{"compound": "SrIrIn2Ga2", "space_group": "Pmma", "system": "193Ir Mössbauer spectrum", "method": "DFT (r2SCAN)", "Ir Mössbauer isomer shift with respect to iridium metal [mm/s]": -0.18}
{"compound": "LaIr2Zn5", "space_group": "Immm", "system": "193Ir Mössbauer spectrum", "method": "DFT (r2SCAN)", "Ir Mössbauer isomer shift with respect to iridium metal [mm/s]": 1.00}
{"compound": "Ta6NbIr intermetallic", "space_group": "#65", "system": "193Ir Mössbauer spectrum", "method": "DFT (r2SCAN)", "Ir Mössbauer isomer shift with respect to iridium metal [mm/s]": 1.17}
{"compound": "NiRh2Ir intermetallic", "space_group": "#139", "system": "193Ir Mössbauer spectrum", "method": "DFT (r2SCAN)", "Ir Mössbauer isomer shift with respect to iridium metal [mm/s]": 0.72}
{"compound": "ruthenium iridium fluoride (RuIrF6)", "space_group": "#148", "system": "193Ir Mössbauer spectrum", "method": "DFT (r2SCAN)", "Ir Mössbauer isomer shift with respect to iridium metal [mm/s]": -3.21}
{"compound": "VNi2Ir intermetallic", "space_group": "#119", "system": "193Ir Mössbauer spectrum", "method": "DFT (r2SCAN)", "Ir Mössbauer isomer shift with respect to iridium metal [mm/s]": 1.41}
{"compound": "Sc2Ir6P", "space_group": "Fm-3m", "system": "193Ir Mössbauer spectrum", "method": "DFT (r2SCAN)", "Ir Mössbauer isomer shift with respect to iridium metal [mm/s]": 0.00}
{"compound": "K3Na2IrO6", "space_group": "C2/m", "system": "193Ir Mössbauer spectrum", "method": "DFT (r2SCAN)", "Ir Mössbauer isomer shift with respect to iridium metal [mm/s]": 1.50}
{"compound": "Sr2RhIrSi2", "space_group": "P-4m2", "system": "193Ir Mössbauer spectrum", "method": "r2SCAN+rVV10", "Ir Mössbauer isomer shift with respect to iridium metal [mm/s]": 0.16}
{"compound": "potassium iridium fluoride (K3IrF7)", "space_group": "#8", "system": "193Ir Mössbauer spectrum", "method": "DFT (r2SCAN)", "Ir Mössbauer isomer shift with respect to iridium metal [mm/s]": -1.64}
{"compound": "Rh5IrZn4 intermetallic", "space_group": "#123", "system": "193Ir Mössbauer spectrum", "method": "DFT (r2SCAN)", "Ir Mössbauer isomer shift with respect to iridium metal [mm/s]": 0.14}
{"compound": "BaIrIn", "space_group": "C2/m", "system": "193Ir Mössbauer spectrum", "method": "DFT (r2SCAN)", "Ir Mössbauer isomer shift with respect to iridium metal [mm/s]": 1.06}